monoclinic As1 Ba2 Bi1 Ga1 (P21/m, #11) | r²SCAN+rVV10 | mean interband ε2 from 800 to 2500 nm 5.9
rhombohedral K3 Li4 Lu7 O16 Sn1 (R3m, #160) | HSE06 | volume 14.2 Å³ per atom
triclinic Cu5 Nb1 Pd4 (P-1, #2) | r²SCAN | mean Bader basin volume (Nb) 12.8 Å³ | mean Bader basin volume (Pd) 16.0 Å³ | mean Bader basin volume (Cu) 11.7 Å³
monoclinic ordered CuAlTe1.5Se0.5 (C2, #5), Al antisite on the Cu site | r²SCAN+rVV10 with HSE06 band edges (remark: further charges may be stable) | transition level above valence band (+2/0) 1.26 eV | transition level below conduction band (+2/0) 0.79 eV
ZrTiSi2 (Pmn21) | r²SCAN | mean energy of a set of vacancies 2.40 eV
monoclinic In1 Pd1 (C2/m, #12) | r²SCAN | resistivity times mean free path along worst axis 20.7 ×10⁻¹⁶ Ω m²
tetragonal Br4 Cs2 I2 Te1 (I4/mmm, #139) | r²SCAN+rVV10 shifted to the HSE06 gap | refractive index at long wavelengths 2.31 | electronic permittivity 5.35 | refractive index at 589 nm 2.68 | birefringence at long wavelengths 0.253 | birefringence at 589 nm 0.557 | onset of direct absorption at 1 per μm 2.46 eV
tetragonal Cd5 Cu1 (P4/mmm, #123), same cell size and shape as Au5Cu | LDA (VWN) | density of states within about 0.2 eV of the Fermi level 0.316 states/eV per atom